DFT results

PBEsol predicts that tetragonal TaCo2Al in P4/mmm has a unit cell volume (4 atoms) of 49.89 Å³.
LDA gives orthorhombic InAl4As4Sb in Imm2 a cell volume V of 489.0 Å³, a number of formula units Z of 2 and a volume per atom of 24.45 Å³.
PBEsol gives monoclinic Co2Cu5Ni in P2/m a cell volume V (Z = 1) of 87.52 Å³ and a volume per atom of 10.94 Å³.
r2SCAN predicts that tetragonal HfTa3Ge4As4 in P4mm has a conventional cell volume (12 atoms) of 207.5 Å³ and a volume per atom of 17.29 Å³.